| compound | symmetry | case | theory | peak directionally averaged thermoelectric power factor for electrons, predicted by a model fit to full matrix elements [μW/(cm K²)] |
|---|---|---|---|---|
| tetragonal ordered Mg0.2Cd0.8S | I-4 | - | a model fitted to full electron-phonon transport (PBEsol, on bands fitted to HSE06's) | 3.5 |
| rutile germanium oxide | - | carriers: electrons | a model fitted to full electron-phonon transport (PBEsol, on bands fitted to HSE06's) | 6.1 |